Simulation summary

MgPtF6 (R-3) by r2SCAN meta-GGA → energy above the hull (EAH) 0.0 meV/atom, cohesive energy 4.01 eV per atom, D_calc 5.65 g/cm^3, heat of formation with spin-orbit effects included -2.443 eV per atom
Ba3GaO4F (I4/mcm) by r2SCAN meta-GGA → energy above the hull (EAH) 0.0 meV/atom, cohesive energy 5.31 eV per atom, D_calc 6.12 g/cm^3
Sr4Rh2ZrO9 (P321) by r2SCAN meta-GGA → energy above the hull (EAH) 0.0 meV/atom, cohesive energy 5.69 eV per atom, D_calc 5.94 g/cm^3
CsTlPuO4 (Imma) by r2SCAN meta-GGA → energy above the hull (EAH) 70 meV/atom, cohesive energy 4.62 eV per atom, D_calc 7.12 g/cm^3, heat of formation with spin-orbit effects included -2.174 eV per atom
Na2CaPuF8 (I-4m2) by r2SCAN+U → energy above the hull (EAH) 0.0 meV/atom, D_calc 4.98 g/cm^3
Fr2Ag2ZrTe4 (C222) by r2SCAN+rVV10 → energy above the hull (EAH) 0.0 meV/atom, D_calc 6.29 g/cm^3, heat of formation with spin-orbit effects included -0.906 eV per atom
Y4MgV3O12 (P-1) by r2SCAN+U → energy above the hull (EAH) 1 meV/atom, D_calc 5.38 g/cm^3
Ca2CoHfO6 (P21/c) by r2SCAN+U → energy above the hull (EAH) 68 meV/atom, D_calc 6.07 g/cm^3, heat of formation with spin-orbit effects included -2.800 eV per atom
Rb2K3PuO6 (C2/m) by r2SCAN meta-GGA → energy above the hull (EAH) 11 meV/atom, cohesive energy 4.11 eV per atom, D_calc 4.55 g/cm^3, heat of formation with spin-orbit effects included -2.131 eV per atom
Na3USn2Te6 (C2/m) by r2SCAN+rVV10 → energy above the hull (EAH) 9 meV/atom, cohesive energy 3.41 eV per atom, D_calc 5.69 g/cm^3, heat of formation with spin-orbit effects included -0.803 eV per atom
Th4CmO10 (I4/mmm) by r2SCAN meta-GGA → energy above the hull (EAH) 12 meV/atom, cohesive energy 7.68 eV per atom, D_calc 10.29 g/cm^3, total magnetic moment 0.00 μB per formula unit, heat of formation with spin-orbit effects included -3.957 eV per atom
Sr3ScBi3 (C2/m) by r2SCAN+rVV10 → energy above the hull (EAH) 66 meV/atom, cohesive energy 3.50 eV per atom, D_calc 5.73 g/cm^3, heat of formation with spin-orbit effects included -0.957 eV per atom
elpasolite Rb2NaErF6 by r2SCAN meta-GGA (remark: 4f levels left out) → energy above the hull (EAH) 0.0 meV/atom, D_calc 4.66 g/cm^3
RbLuTe4 (P4/nbm) by r2SCAN+rVV10 → energy above the hull (EAH) 11 meV/atom, cohesive energy 3.61 eV per atom, D_calc 6.24 g/cm^3, heat of formation with spin-orbit effects included -1.024 eV per atom
Ba2GeSe2S2 (P21/m) by r2SCAN+rVV10 → energy above the hull (EAH) 0.0 meV/atom, cohesive energy 4.55 eV per atom, D_calc 4.66 g/cm^3
C4S6 (P21/c) by r2SCAN+rVV10 → energy above the hull (EAH) 315 meV/atom, cohesive energy 4.61 eV per atom, D_calc 2.10 g/cm^3
Mg6SeS5 (C2/m) by r2SCAN meta-GGA → energy above the hull (EAH) 9 meV/atom, cohesive energy 3.93 eV per atom, D_calc 2.95 g/cm^3
MgGaRhO4 (P4122) by r2SCAN meta-GGA → energy above the hull (EAH) 0.0 meV/atom, cohesive energy 5.01 eV per atom, D_calc 5.92 g/cm^3
Ag6Au2Se3S (C2) by r2SCAN meta-GGA → energy above the hull (EAH) 3 meV/atom, cohesive energy 3.03 eV per atom, D_calc 8.78 g/cm^3, heat of formation with spin-orbit effects included -0.136 eV per atom
RbPu2Cl7 (Cmmm) by r2SCAN+U → energy above the hull (EAH) 36 meV/atom, D_calc 4.12 g/cm^3
SrCaSn2Cl8 (P-1) by r2SCAN+rVV10 → energy above the hull (EAH) 58 meV/atom, cohesive energy 3.79 eV per atom, D_calc 3.05 g/cm^3, heat of formation with spin-orbit effects included -1.985 eV per atom
TaVCo2Ge2 (Pm) by r2SCAN meta-GGA → energy above the hull (EAH) 13 meV/atom, cohesive energy 5.38 eV per atom, D_calc 9.50 g/cm^3, heat of formation with spin-orbit effects included -0.411 eV per atom
RbBiMnTe3 (P21/m) by r2SCAN+rVV10 → energy above the hull (EAH) 10 meV/atom, cohesive energy 3.08 eV per atom, D_calc 5.47 g/cm^3, heat of formation with spin-orbit effects included -0.640 eV per atom
Bi4MnSe7 (Cm) by r2SCAN+rVV10 → energy above the hull (EAH) 21 meV/atom, cohesive energy 3.21 eV per atom, D_calc 7.25 g/cm^3, heat of formation with spin-orbit effects included -0.413 eV per atom